Sr₂CaGa (P4/mmm); DFT-r2SCAN; energy above hull: 66 meV/atom; cohesive energy: 2.34 eV/atom; states at Fermi level: 0.76 per eV per atom; unenhanced Sommerfeld coefficient: 7.16 mJ/(mol K²); density: 3.05 g/cm³
Na₄BiIn₃S₈ (R3̄m); DFT-r2SCAN; vibrational entropy (50 K): 53 J/(mol K); vibrational entropy (100 K): 178 J/(mol K); vibrational entropy (200 K): 389 J/(mol K); vibrational entropy (298 K): 533 J/(mol K); vibrational entropy (600 K): 803 J/(mol K); vibrational entropy (1000 K): 1005 J/(mol K)
IrAsTe (P2₁3); DFT-r2SCAN; isochoric heat capacity (50 K): 16.8 J/(mol K); isochoric heat capacity (100 K): 45.0 J/(mol K); isochoric heat capacity (200 K): 64.8 J/(mol K); isochoric heat capacity (298 K): 70.2 J/(mol K); isochoric heat capacity (600 K): 73.5 J/(mol K); isochoric heat capacity (1000 K): 74.4 J/(mol K)
NaGe2N3 (Cmc21); DFT-r2SCAN; vibrational entropy (50 K): 3.6 J/(mol K); vibrational entropy (100 K): 21.0 J/(mol K); vibrational entropy (200 K): 63.6 J/(mol K); vibrational entropy (298 K): 101.4 J/(mol K); vibrational entropy (600 K): 187.2 J/(mol K); vibrational entropy (1000 K): 258.6 J/(mol K)
HfNbSb (I4/mmm); DFT-r2SCAN; energy above hull: 0.0 meV/atom; cohesive energy: 5.60 eV/atom; states at Fermi level: 0.51 per eV per atom; unenhanced Sommerfeld coefficient: 3.60 mJ/(mol K²); density: 10.42 g/cm³; formation energy with spin-orbit coupling: -0.490 eV/atom
Tl2MnSnTe4 (I-42m); r2SCAN+rVV10; vibrational entropy (50 K): 112.0 J/(mol K); vibrational entropy (100 K): 216.0 J/(mol K); vibrational entropy (200 K): 342.4 J/(mol K); vibrational entropy (298 K): 419.2 J/(mol K); vibrational entropy (600 K): 557.6 J/(mol K); vibrational entropy (1000 K): 659.2 J/(mol K)
Ca₂PdSn₂ (C2/m); DFT-r2SCAN; energy above hull: 6 meV/atom; cohesive energy: 3.76 eV/atom; states at Fermi level: 0.38 per eV per atom; unenhanced Sommerfeld coefficient: 4.45 mJ/(mol K²); density: 5.46 g/cm³; formation energy with spin-orbit coupling: -0.803 eV/atom
mercurous tungstate (Hg2WO4) (C2/c); r2SCAN+rVV10; isochoric heat capacity (50 K): 49.0 J/(mol K); isochoric heat capacity (100 K): 81.9 J/(mol K); isochoric heat capacity (200 K): 119.7 J/(mol K); isochoric heat capacity (298 K): 139.3 J/(mol K); isochoric heat capacity (600 K): 163.1 J/(mol K); isochoric heat capacity (1000 K): 170.1 J/(mol K)
TaIr₃Ga₂ (P4/mmm); DFT-r2SCAN; energy above hull: 50 meV/atom; cohesive energy: 6.41 eV/atom; states at Fermi level: 0.27 per eV per atom; unenhanced Sommerfeld coefficient: 3.78 mJ/(mol K²); density: 17.2 g/cm³; formation energy with spin-orbit coupling: -0.556 eV/atom
MnV₃(PO₄)₄ (Pm); DFT-r2SCAN; energy above hull: 36 meV/atom; cohesive energy: 5.63 eV/atom; states at Fermi level: 0.21 per eV per atom; unenhanced Sommerfeld coefficient: 12.0 mJ/(mol K²); density: 3.53 g/cm³
a-AsTeSe (atomic ratio As:Te:Se = 5:45:50); r2SCAN+rVV10 (remark: a learned potential made the glass); vibrational entropy at 300 K: 5.76 k_B per atom; zero-point energy: 20.1 meV/atom
chromium phosphide (CrP) (I4₁md); PBEsol+DMFT; electronic heat capacity coefficient γ: 6.454 mJ/(mol K²)
Fr₂TlAgI₆ (Fm3̄m); r2SCAN+rVV10; energy above hull: 9 meV/atom; states at Fermi level: 0.28 per eV per atom; unenhanced Sommerfeld coefficient: 6.7 mJ/(mol K²); density: 5.99 g/cm³; formation energy with spin-orbit coupling: -0.906 eV/atom
AuInSn (F4̄3m); DFT-r2SCAN; mean linear thermal expansion coefficient at 300 K: 16.47 10⁻⁶/K; mean Grüneisen parameter at 300 K: 2.149; heat capacity at constant pressure at 300 K: 76.44 J/(mol K); entropy at 298.15 K: 144.09 J/(mol K)
InAl5N6 (P31m); PET-OMAD-S (machine-learned potential); lowest optical phonon at the zone centre (negative if imaginary): 166.2 cm⁻¹; mean linear thermal expansion coefficient at 300 K: 3.288 10⁻⁶/K; mean Grüneisen parameter at 300 K: 0.760; heat capacity at constant pressure at 300 K: 194.8 J/(mol K); entropy at 298.15 K: 148.6 J/(mol K)
VPdS₂ (P6̄m2), (112̄0) face, 6.1 Å film; PBEsol+DMFT; electronic heat capacity coefficient γ: 9.184 mJ/(mol K²)
ZrCoRhAl (F4̄3m); DFT-r2SCAN; energy above hull: 0.0 meV/atom; cohesive energy: 5.64 eV/atom; states at Fermi level: 0.31 per eV per atom; unenhanced Sommerfeld coefficient: 2.92 mJ/(mol K²); density: 7.78 g/cm³
CuSnP (P3̄m1); PET-MAD, harmonic, on a structure that the potential relaxed and DFT didn't; ratio of the lowest phonon gap's upper edge to its lower (1 if there is no gap) by a learned potential: 1; zero-point energy by a learned potential: 28.2 meV per atom; vibrational entropy at 298 K by a learned potential: 113.1 J/(mol K)
a-InGeSe (atomic ratio In:Ge:Se = 8:20:72); r2SCAN+rVV10 (remark: a learned potential made the glass); vibrational entropy at 300 K: 4.93 k_B per atom; zero-point energy: 27.1 meV/atom
Ti₄VIr₅ (Pmmm); DFT-r2SCAN; energy above hull: 46 meV/atom; cohesive energy: 6.76 eV/atom; states at Fermi level: 0.56 per eV per atom; unenhanced Sommerfeld coefficient: 13.1 mJ/(mol K²); density: 13.68 g/cm³; formation energy with spin-orbit coupling: -0.856 eV/atom
Cu₅NiSb₂ (I4/mmm); PBEsol+DMFT; electronic heat capacity coefficient γ: 8.984 mJ/(mol K²)
hexagonal vanadium disilicide (VSi2); PBEsol+DMFT; electronic heat capacity coefficient γ: 7.020 mJ/(mol K²) [experimental value: Sommerfeld coefficient = 6.06 mJ/(mol K²) (low-temperature specific heat)]
YRu₂SiP (I4mm), on the lattice of YFe2SiP; PBEsol+DMFT; electronic heat capacity coefficient γ: 4.545 mJ/(mol K²)
KMgBi (P4/nmm); r2SCAN+rVV10; vibrational entropy (50 K): 21.6 J/(mol K); vibrational entropy (100 K): 53.4 J/(mol K); vibrational entropy (200 K): 97.5 J/(mol K); vibrational entropy (298 K): 125.7 J/(mol K); vibrational entropy (600 K): 177.0 J/(mol K); vibrational entropy (1000 K): 215.1 J/(mol K)
Sc2PdZn5 (Cmcm); DFT-r2SCAN; energy above hull: 78 meV/atom; cohesive energy: 2.84 eV/atom; states at Fermi level: 0.42 per eV per atom; unenhanced Sommerfeld coefficient: 7.92 mJ/(mol K²); density: 6.51 g/cm³
dysprosium tantalate (DyTaO4) (P2/c); DFT-r2SCAN; vibrational entropy (50 K): 8.4 J/(mol K); vibrational entropy (100 K): 31.2 J/(mol K); vibrational entropy (200 K): 79.2 J/(mol K); vibrational entropy (298 K): 120.0 J/(mol K); vibrational entropy (600 K): 209.4 J/(mol K); vibrational entropy (1000 K): 282.0 J/(mol K)
Y₄Mg₃ (P6/mmm); DFT-r2SCAN; energy above hull: 100 meV/atom; cohesive energy: 3.08 eV/atom; states at Fermi level: 1.54 per eV per atom; unenhanced Sommerfeld coefficient: 25.34 mJ/(mol K²); density: 3.51 g/cm³
Rh₂Co, (0001) thin film, about 13 Å thick ({111} on the underlying cubic axes); PBEsol+DMFT; electronic heat capacity coefficient γ: 25.050 mJ/(mol K²)
Ba2HI2F (P-4m2); r2SCAN+rVV10; isochoric heat capacity (50 K): 67.2 J/(mol K); isochoric heat capacity (100 K): 100.8 J/(mol K); isochoric heat capacity (200 K): 120.6 J/(mol K); isochoric heat capacity (298 K): 130.2 J/(mol K); isochoric heat capacity (600 K): 142.8 J/(mol K); isochoric heat capacity (1000 K): 147.0 J/(mol K)
Cs₂Rb₃SrBr₆ (C2/m); r2SCAN+rVV10; energy above hull: 82 meV/atom; cohesive energy: 3.15 eV/atom; states at Fermi level: 0.23 per eV per atom; unenhanced Sommerfeld coefficient: 6.6 mJ/(mol K²); density: 3.50 g/cm³
BaCoSn (P4/nmm); r2SCAN+rVV10; energy above hull: 304 meV/atom; cohesive energy: 3.84 eV/atom; states at Fermi level: 0.66 per eV per atom; unenhanced Sommerfeld coefficient: 4.65 mJ/(mol K²); density: 6.22 g/cm³; formation energy with spin-orbit coupling: -0.277 eV/atom
Zr₅Sb₃As (P6₃/mcm), element: Sb; PBEsol, harmonic, at constant volume; harmonic heat capacity at 298 K by PBEsol: 213.3 J/(mol K)